Simulation summary

Sr2MgSbAs in Cmc21 by r²SCAN with spin–orbit coupling -> undoped carriers of each sign (600 K) 5.7e+14 per cm³, undoped carriers of each sign (900 K) 5.3e+16 per cm³
klockmannite CuSe in P63/mmc by r²SCAN with spin–orbit coupling (remark: The undoped crystal's own electrons and holes change the coefficient by 10 μV/K or more up to 10²¹ per cm³ at 300 K, up to 10²¹ at 600 K and up to 10²¹ at 900 K, and the second set's often at heavier doping and lower temperature too. Those values hang on the overlap, and on giving electrons and holes the same relaxation time. r2SCAN can close a real gap) -> undoped carriers of each sign (300 K) 5.8e+21 per cm³, undoped carriers of each sign (600 K) 5.8e+21 per cm³, undoped carriers of each sign (900 K) 5.8e+21 per cm³
orthorhombic diantimony triselenide (Sb2Se3) in Fdd2 by r²SCAN with spin–orbit coupling (remark: The undoped crystal's own electrons and holes change the coefficient by 10 μV/K or more up to 10¹⁸ per cm³ at 300 K, up to 10¹⁹ at 600 K and up to 10²⁰ at 900 K, and the second set's often at heavier doping and lower temperature too. Those values, of which some even have their sign reversed, hang on the gap, and on giving electrons and holes the same relaxation time. r2SCAN usually makes a gap too narrow. HSE06 gives these bands a gap of 0.39 eV) -> undoped carriers of each sign (300 K) 9.1e+16 per cm³, undoped carriers of each sign (600 K) 2.7e+18 per cm³, undoped carriers of each sign (900 K) 1.5e+19 per cm³
monoclinic Ba2SnSbP in P21/m by HSE06 with spin–orbit coupling -> undoped carriers of each sign (300 K) 1.6e+17 per cm³, undoped carriers of each sign (600 K) 3.8e+18 per cm³, undoped carriers of each sign (900 K) 1.4e+19 per cm³